{"formula": "C8H20N2O4", "sg": "#2", "xc": "r2SCAN+rVV10", "E_above_hull [meV/atom]": 68, "E_coh [eV/atom]": 4.26, "density [g/cm3]": 1.28}
{"formula": "CoGeOS", "sg": "#11", "xc": "r2SCAN+rVV10", "E_above_hull [meV/atom]": 370, "E_coh [eV/atom]": 4.36, "density [g/cm3]": 4.37}
{"formula": "BiInSeS2", "sg": "P21/m", "xc": "r2SCAN+rVV10", "E_above_hull [meV/atom]": 46, "E_coh [eV/atom]": 3.38, "density [g/cm3]": 5.93, "formation energy with SOC [eV/atom]": -0.504}
{"formula": "AcPa2NpO8", "sg": "I-4m2", "xc": "r2SCAN", "E_above_hull [meV/atom]": 38, "E_coh [eV/atom]": 7.47, "density [g/cm3]": 10.28, "formation energy with SOC [eV/atom]": -3.858}
{"formula": "Rb2TiF8", "sg": "C2/m", "xc": "r2SCAN", "E_above_hull [meV/atom]": 41, "E_coh [eV/atom]": 4.06, "density [g/cm3]": 3.12}
{"formula": "AcBN2", "sg": "#2", "xc": "r2SCAN", "E_above_hull [meV/atom]": 0.0, "E_coh [eV/atom]": 6.32, "density [g/cm3]": 7.90, "formation energy with SOC [eV/atom]": -1.491}
{"formula": "C12H14N4O3", "sg": "#2", "xc": "r2SCAN+rVV10", "E_above_hull [meV/atom]": 252, "E_coh [eV/atom]": 4.81, "density [g/cm3]": 1.46}
{"formula": "Cu4ZnW5O20", "sg": "P1", "xc": "r2SCAN+U", "E_above_hull [meV/atom]": 2, "density [g/cm3]": 7.77}